Computed values

Q: What does r2SCAN give for Sc4ZrN4 [I4/m]?
A: The vib. entropy (50 K) is 3.6 J/(mol K), the vib. entropy (100 K) is 24.3 J/(mol K), the vib. entropy (200 K) is 90.0 J/(mol K), the vib. entropy (298 K) is 153.0 J/(mol K), the vib. entropy (600 K) is 290.7 J/(mol K) and the vib. entropy (1000 K) is 400.5 J/(mol K).

Q: What does r2SCAN+rVV10 give for Cs3Ag2PdCl9 [P-3m1]?
A: The energy above the ground-state hull is 4 meV/atom, the atomisation energy per atom is 3.11 eV/atom, the DOS at the Fermi level is 0.18 per eV per atom, the bare Sommerfeld coefficient is 6.5 mJ/(mol K²) and the ρ is 4.40 g/cm^3.

Q: What does r2SCAN give for Ti6WRu5 [Immm]?
A: The energy above the ground-state hull is 39 meV/atom, the atomisation energy per atom is 6.30 eV/atom, the DOS at the Fermi level is 0.47 per eV per atom, the bare Sommerfeld coefficient is 13.3 mJ/(mol K²), the ρ is 9.24 g/cm^3 and the spin-orbit-corrected formation energy per atom is -0.671 eV/atom.

Q: What does r2SCAN give for Zr9C2N4 [P-3c1]?
A: The energy above the ground-state hull is 103 meV/atom, the atomisation energy per atom is 7.00 eV/atom, the DOS at the Fermi level is 0.72 per eV per atom, the bare Sommerfeld coefficient is 25.6 mJ/(mol K²) and the ρ is 6.75 g/cm^3.